Compound & Symmetry & Theory & Bulk resistivity times mean free path along the axis where the product is largest [×10⁻¹⁶ Ω m²] \\
\hline
tetragonal Ta₄Nb₃Zn & P4/mmm, tetragonal & DFT-r2SCAN & 16.4 \\
tetragonal La₂InBi₄ & P-4m2, tetragonal & r2SCAN+rVV10 & 144 \\
Ba2Sn8Sb & P-1 & DFT-r2SCAN & 39.4 \\
orthorhombic IrIn₃F & Cmmm, orthorhombic & r2SCAN+rVV10 & 23.3 \\